DFT results

Q: What does r2SCAN+rVV10 give for TiSi2O6 (space group No. 15)?
A: The formation energy is -3.14 eV/atom.

Task: estimate the optB86b-vdW result for HgTl2F2 (space group No. 139).
Answer: magnetic moment 0.00 μB/atom